Simulation summary

Q: What does r2SCAN give for Sr<sub>2</sub>ZrTiO<sub>6</sub> (Pmm2)?
A: The unit-cell volume (10 atoms) is 133.0 Å³.

Task: estimate the r2SCAN result for SrB<sub>2</sub>S<sub>4</sub> (P2<sub>1</sub>/c).
Answer: unit cell volume (28 atoms) 532.0 Å³

Task: estimate the r2SCAN+rVV10 result for Sr<sub>2</sub>NCl (R-3m).
Answer: volume of the conventional unit cell (hexagonal axes) 272.0 Å³ and number of formula units Z 3

Task: estimate the r2SCAN+rVV10 result for Ni(NH3)2I2 (C2/m).
Answer: volume of the conventional unit cell (Z = 2) 305.6 Å³ and volume per atom 13.89 Å³

Q: What does PBEsol give for SrPbRhO4 (I4mm)?
A: The unit-cell volume is 189.7 Å³ and the number of atoms in the cell is 14.

Q: What does HISS give for V<sub>6</sub>CSb (R-3)?
A: The unit-cell volume (hexagonal axes) is 306.7 Å³ and the number of formula units Z is 3.

Q: What does vdW-DF-C09 give for BaBi (P63/mmc)?
A: The unit cell volume is 174.0 Å³ and the number of formula units Z is 2.

Q: What does rev-vdW-DF2 give for NbWAl (P-6m2)?
A: The unit-cell volume is 50.01 Å³, the number of formula units Z is 1 and the volume per atom is 16.67 Å³.

Task: estimate the r2SCAN result for Hg<sub>2</sub>Si<sub>3</sub>O<sub>8</sub> (P2<sub>1</sub>/c).
Answer: conventional cell volume (Z = 4) 912.1 Å³

Task: estimate the SevenNet-0 (machine-learned potential) result for MnNi7 (Fm-3m).
Answer: cell volume V (Z = 4) 351.5 Å³

Q: What does r2SCAN give for Sc6AlN7 (I4/mmm)?
A: The volume of the unit cell is 308.2 Å³ and the number of atoms in the cell is 28.

Task: estimate the PBEsol result for Ag<sub>2</sub>CuAl<sub>9</sub> (P-3m1).
Answer: conventional cell volume 190.6 Å³ and number of atoms in the cell 12

Task: estimate the r2SCAN+rVV10 result for SbTeSe (C2/m).
Answer: cell volume V (Z = 4) 368.0 Å³

Q: What does SCAN give for NaCaSb (F-43m)?
A: The conventional cell volume (Z = 4) is 395.9 Å³ and the volume per atom is 32.99 Å³.

Task: estimate the r2SCAN+rVV10 result for LiRaBi (P6<sub>3</sub>/mmc).
Answer: unit-cell volume (Z = 2) 212.4 Å³ and volume per atom 35.40 Å³

Task: estimate the PBEsol result for Hg<sub>4</sub>ZnS<sub>5</sub> (R3m).
Answer: volume of the unit cell (hexagonal axes) 726.1 Å³, number of formula units Z 3 and volume per atom 24.20 Å³